BaTiAs2 (C2/c) / r2SCAN meta-GGA / volume 29.7 Å³/atom
KCaClBr2 (Cmcm) / DFT (PBEsol) / volume 29.7 Å³/atom
Al3GaGeSb2Te (Cm) / HSE06 hybrid DFT / volume 28.1 Å³/atom
Pb2AlTaO6 (Fm-3m) / PET-OMAD-S (machine-learned potential) / volume 12.0 Å³/atom